DFT results

When carbon dioxide (CO2) (Pnma) is calculated with rev-vdW-DF2, the unit cell volume is 176.0 Å³ and the number of formula units Z is 4. We ran r²SCAN+rVV10 on AsSeS (P2_1) and found that its volume of the unit cell is 320.6 Å³ and its number of formula units Z is 4. When boron nitride (BN) (P-6m2) is calculated with rev-vdW-DF2, the volume of the conventional unit cell (Z = 2) is 35.65 Å³ and the volume per atom is 8.912 Å³. We ran MACE-MPA-0+D3(BJ) (machine-learned potential) on NaLiScSbS4 (P2/m) and found that its volume of the conventional unit cell is 156.0 Å³ and its number of atoms in the cell is 8. We ran DFT-r2SCAN on CoIr (C2/m) and found that its unit-cell volume (Z = 4) is 101.2 Å³. When vanadia (V2O5) (Ama2) is calculated with DFT-HSE06, the volume of the unit cell is 505.7 Å³ and the number of atoms in the cell is 28. We ran HSE06+D3 on LaRu4Sb12 (Im-3) and found that its unit cell volume (Z = 2) is 761.9 Å³. When Ta4Mo (C2/m) is calculated with EAM (force field), the unit cell volume is 174.5 Å³ and the number of atoms in the cell is 10. We ran r²SCAN+rVV10 on InAlS2 (C2/m) and found that its unit-cell volume is 399.0 Å³ and its number of formula units Z is 4. We ran r²SCANh on Ta7V7MoPoO40 (Cm) and found that its unit cell volume is 1859 Å³, its number of atoms in the cell is 112 and its volume per atom is 16.60 Å³. When Ti2W (I4/mmm) is calculated with DFT-PBEsol, the unit cell volume (6 atoms) is 96.34 Å³ and the volume per atom is 16.06 Å³. When NaIn2I3 (Immm) is calculated with LAK, the volume of the conventional unit cell is 509.3 Å³ and the number of atoms in the cell is 12. We ran r²SCAN+rVV10 on SiCH2Br2 (Ama2) and found that its unit cell volume (24 atoms) is 454.3 Å³ and its volume per atom is 18.93 Å³. When La2NiN2 (Fmmm) is calculated with DFT-PBEsol, the unit-cell volume is 329.7 Å³ and the number of atoms in the cell is 20. We ran DFT-HSE06 on MgInF5 (Immm) and found that its volume of the unit cell is 193.4 Å³ and its number of atoms in the cell is 14. We ran MACE-MPA-0 (machine-learned potential) on CoZnO3 (R-3) and found that its volume of the conventional unit cell (hexagonal axes) is 290.5 Å³ and its number of formula units Z is 6.